{"compound": "ScRh₄Sn₂", "space_group": "R-3m", "method": "r²SCAN", "formation energy per atom [eV/atom]": -0.64}
{"compound": "Ta₄Nb₃Zn", "space_group": "P4/mmm", "method": "r²SCAN", "number of 5d electrons per tantalum atom in filled states": 4.1, "mean energy of the filled tantalum 5d states measured from the Fermi level [eV]": -1.74, "number of 4d electrons per niobium atom in filled states": 4.3, "mean energy of the filled niobium 4d states measured from the Fermi level [eV]": -1.75, "number of 3d electrons per zinc atom in filled states": 9.9, "mean energy of the filled zinc 3d states measured from the Fermi level [eV]": -7.24}
{"compound": "HfPd₅In₂", "space_group": "I4/mmm", "method": "r²SCAN", "Hf 5d PDOS at EF (states/eV/Hf atom)": 0.25, "Pd 4d PDOS at EF (states/eV/Pd atom)": 0.12, "In 5s PDOS at EF (states/eV/In atom)": 0.032, "In 5p PDOS at EF (states/eV/In atom)": 0.28}
{"compound": "CuH", "space_group": "P6₃mc", "method": "r2SCAN0", "shear modulus of a randomly oriented polycrystal [GPa]": 40.1, "Young's modulus (isotropic average) [GPa]": 107, "orientation-averaged Poisson's ratio": 0.335, "single-crystal elastic constant C11 [GPa]": 161, "single-crystal elastic constant C12 [GPa]": 83.7, "single-crystal elastic constant C13 [GPa]": 80.8}
{"compound": "Nb₂Ir₂GaSb", "space_group": "I-42d", "system": "vacancy on the Ga sublattice (V_Ga)", "method": "r2SCAN with HSE06 band edges", "(+2/+1) CTL above the VBM [eV]": 0.38, "(+2/+1) CTL below the CBM [eV]": 0.60}
{"compound": "ordered Ga₀.₂₅Al₀.₇₅Sb₀.₂₅As₀.₇₅", "space_group": "P3m1", "method": "PET-OMAD-S (machine-learned potential)", "cell volume per atom [Å³ per atom]": 24.3}
{"compound": "SrAg₂Al₅", "space_group": "Immm", "method": "r²SCAN", "remark": "metallic, and in good metals electrons carry most of the heat", "κe (Wiedemann–Franz, 300 K) [W m-1 K-1]": 55, "B/G": 1.66, "longitudinal wave velocity [km s⁻¹]": 5.47, "shear wave velocity [km s⁻¹]": 3.16, "average speed of sound [km s⁻¹]": 3.51, "Debye temperature (ΘD) [K]": 386, "amorphous limit of the lattice thermal conductivity [W m-1 K-1]": 0.90}
{"compound": "Li6CuCl8", "space_group": "I4/mmm", "method": "r2SCAN+U", "cell volume per atom [Å³ per atom]": 17.8}